Calculated properties

PBEsol+DMFT predicts that LiCa2RuO6 (I4/m) (+1.6% uniaxial strain along [110], other dimensions held) has an electronic heat capacity coefficient γ of 22.03 mJ/(mol K²).
r²SCAN+rVV10 gives Ta$_{2}$Te (P4/nmm) an energy above hull of 2 meV/atom, a cohesive energy of 6.65 eV/atom, a states at Fermi level of 0.82 per eV per atom, an unenhanced Sommerfeld coefficient of 5.76 mJ/(mol K²), a density of 12.58 g/cm³ and a formation energy with spin-orbit coupling of -0.261 eV/atom.
DFT-r2SCAN gives V6CrFe (C2/m) an energy above hull of 42 meV/atom, a cohesive energy of 4.53 eV/atom, a states at Fermi level of 0.79 per eV per atom, an unenhanced Sommerfeld coefficient of 14.96 mJ/(mol K²) and a density of 6.69 g/cm³.
DFT-r2SCAN predicts that CaY$_{2}$HfP$_{4}$ (P2/m) has an energy above hull of 62 meV/atom, a cohesive energy of 5.38 eV/atom, a states at Fermi level of 0.11 per eV per atom, an unenhanced Sommerfeld coefficient of 2.16 mJ/(mol K²), a density of 4.97 g/cm³ and a formation energy with spin-orbit coupling of -1.601 eV/atom.
DFT-r2SCAN gives ZrGa2 (I41/amd) an energy above hull of 30 meV/atom, a cohesive energy of 4.40 eV/atom, a states at Fermi level of 0.33 per eV per atom, an unenhanced Sommerfeld coefficient of 2.37 mJ/(mol K²) and a density of 7.22 g/cm³.
DFT-r2SCAN predicts that xenotime-type ScPO$_{4}$ has an isochoric heat capacity (50 K) of 6.6 J/(mol K), an isochoric heat capacity (100 K) of 31.2 J/(mol K), an isochoric heat capacity (200 K) of 72.0 J/(mol K), an isochoric heat capacity (298 K) of 96.0 J/(mol K), an isochoric heat capacity (600 K) of 129.0 J/(mol K) and an isochoric heat capacity (1000 K) of 141.0 J/(mol K). In the lab, it shows a heat capacity of 93.05 J/(mol K) (298 K).
DFT-r2SCAN predicts that ZrCr$_{5}$P$_{3}$ (P2$_{1}$/m) has an energy above hull of 6 meV/atom, a cohesive energy of 4.31 eV/atom, a states at Fermi level of 0.42 per eV per atom, an unenhanced Sommerfeld coefficient of 9.00 mJ/(mol K²) and a density of 6.16 g/cm³.
DFT-r2SCAN predicts that Ni$_{9}$GaB$_{8}$ (Cmcm) has an energy above hull of 26 meV/atom, a cohesive energy of 5.48 eV/atom, a states at Fermi level of 0.45 per eV per atom, an unenhanced Sommerfeld coefficient of 19.1 mJ/(mol K²) and a density of 7.46 g/cm³.
DFT-r2SCAN predicts that LaMg$_{2}$MnN$_{4}$ (Pmn2$_{1}$) has a vibrational entropy (50 K) of 12.0 J/(mol K), a vibrational entropy (100 K) of 37.6 J/(mol K), a vibrational entropy (200 K) of 96.0 J/(mol K), a vibrational entropy (298 K) of 149.6 J/(mol K), a vibrational entropy (600 K) of 267.2 J/(mol K) and a vibrational entropy (1000 K) of 364.0 J/(mol K).
DFT-r2SCAN predicts that Mo$_{4}$Fe$_{2}$N (Fd$\bar{3}$m) has an energy above hull of 81 meV/atom, a cohesive energy of 5.31 eV/atom, a states at Fermi level of 0.72 per eV per atom, an unenhanced Sommerfeld coefficient of 11.83 mJ/(mol K²) and a density of 9.39 g/cm³.
PET-OMAD-S (machine-learned potential) predicts that antiperovskite Ti$_{3}$AlC has a lowest optical phonon at the zone centre (negative if imaginary) of 248.1 cm⁻¹, a mean linear thermal expansion coefficient at 300 K of 5.903 10⁻⁶/K, a mean Grüneisen parameter at 300 K of 1.111, a heat capacity at constant pressure at 300 K of 101.85 J/(mol K) and an entropy at 298.15 K of 104.05 J/(mol K).
DFT-r2SCAN gives Rb2KMgF6 (I4/m) an energy above hull of 83 meV/atom, a cohesive energy of 3.83 eV/atom, a states at Fermi level of 1.27 per eV per atom, an unenhanced Sommerfeld coefficient of 29.9 mJ/(mol K²) and a density of 3.30 g/cm³.
r²SCAN+rVV10 gives melt-quenched amorphous Si-N-C (18 at.% N and 17 at.% C, balance Si, density 2.502 g/cm³) (remark: a learned potential made the glass) a vibrational entropy at 300 K of 1.72 k_B per atom and a zero-point energy of 85.3 meV/atom.
DFT-r2SCAN gives CuCdCr$_{4}$S$_{8}$ (F$\bar{4}$3m) an energy above hull of 24 meV/atom, a cohesive energy of 3.97 eV/atom, a states at Fermi level of 0.41 per eV per atom, an unenhanced Sommerfeld coefficient of 13.3 mJ/(mol K²) and a density of 4.16 g/cm³.
DFT-r2SCAN gives Fe$_{6}$Ga$_{2}$Al (C2/m) an energy above hull of 35 meV/atom, a cohesive energy of 4.26 eV/atom, a states at Fermi level of 0.32 per eV per atom, an unenhanced Sommerfeld coefficient of 6.84 mJ/(mol K²) and a density of 7.39 g/cm³.
PBEsol+DMFT predicts that TiNbC (P$\bar{3}$m1) (ordered P$\bar{3}$m1 structure with 12% unlike-atom pairs) has an electronic heat capacity coefficient γ of 4.905 mJ/(mol K²).